Simulation summary

Boltzmann equation in the hybrid HSE06 run on LiAlSe2 (lithium aluminum selenide) (Pna2_1) finished: relative weight of the Wigner coherence term in κ_lat at 300 K (BTE with the HSE06 hybrid functional) = 1.21 %, ratio of κL along the most conductive direction to that along the least conductive at 300 K (Boltzmann transport, HSE06) = 1.18, lattice thermal conductivity along the least conductive direction at 300 K (BTE, HSE06) = 8.09 W m⁻¹ K⁻¹, average phonon broadening relative to mode frequency at 300 K from the BTE with the HSE06 hybrid functional = 1.31 %, direction-averaged lattice thermal conductivity κ_lat at 300 K from the HSE06 phonon BTE = 8.73 W m⁻¹ K⁻¹, κl,avg (HSE06, T = 300 K, grain size 20 nm) = 2.01 W m⁻¹ K⁻¹
Boltzmann equation in the hybrid HSE06 run on Mg2OS (Pmmn) finished: relative weight of the Wigner coherence term in κ_lat at 300 K (BTE with the HSE06 hybrid functional) = 5.08 %, ratio of κL along the most conductive direction to that along the least conductive at 300 K (Boltzmann transport, HSE06) = 1.90, lattice thermal conductivity along the least conductive direction at 300 K (BTE, HSE06) = 5.89 W m⁻¹ K⁻¹, average phonon broadening relative to mode frequency at 300 K from the BTE with the HSE06 hybrid functional = 1.86 %, direction-averaged lattice thermal conductivity κ_lat at 300 K from the HSE06 phonon BTE = 8.17 W m⁻¹ K⁻¹, κl,avg (HSE06, T = 300 K, grain size 20 nm) = 4.74 W m⁻¹ K⁻¹